AuCa [Cmcm, no. 63] / PET-OMAD-S (machine-learned potential) / lowest zone-center optical phonon frequency (negative if imaginary): 42.60 1/cm
YIrSi2 [Immm, no. 71], (001) facet, top layer YSi2, then 2 Ir / r2SCAN meta-GGA / specific surface energy: 1.59 J m⁻²
In4O5Te [C2/m] / HSE06 hybrid DFT / cell volume per atom: 17.3 Å³ per atom
Sr2Au3Sn5 [Ibam] / r2SCAN meta-GGA / plasma frequency ωp: 4.09 eV / Fermi velocity vF (rms): 6.97 ×10⁵ m/s / ρ0 × λ: 22.2 ×10⁻¹⁶ Ω m² / lowest Drude plasma frequency: 3.24 eV / Drude plasma energy (maximum over directions): 4.53 eV / figure of merit ρλ along the optimal transport axis: 17.7 ×10⁻¹⁶ Ω m²
Zn2Hg3Te5 [I-4m2] / Stillinger-Weber (force field) / lowest zone-center optical phonon frequency (negative if imaginary): 29.55 1/cm
ErSCl [Pmmn] / HSE06 hybrid DFT (remark: 4f levels left out) / calculated min. direct gap: 3.86 eV
CaIr2As2 [P4/nmm, no. 129] / r2SCAN meta-GGA / cell volume per atom: 18.0 Å³ per atom
F [R-3m] / HSE06+D3 / lowest zone-center optical phonon frequency (negative if imaginary): 38.00 1/cm
TiTaB2 [Amm2, no. 38] / r2SCAN meta-GGA / N(EF): 0.36 per eV per atom
Sr4Ca4Co7FeO24 [Cm, no. 8] / r2SCAN+U / Co 3d orbital occupancy per atom: 6.8 / mean energy of the filled cobalt 3d states measured from the Fermi level: -5.10 eV / Fe 3d orbital occupancy per atom: 5.6 / mean energy of the filled iron 3d states measured from the Fermi level: -5.81 eV / O 2p orbital occupancy per atom: 5.1 / mean energy of the filled oxygen 2p states measured from the Fermi level: -2.66 eV
CmIO5 [C2/c, no. 15] / r2SCAN meta-GGA / net magnetisation: 0.00 μB per formula unit
K2AuP [Cmcm, no. 63] / r2SCAN meta-GGA / ΔHf: -0.60 eV atom⁻¹